Calculated properties

[r²SCAN] NaLuTi₂O₆ (#31): cell volume = 215.4 Å³, number of atoms in the cell = 20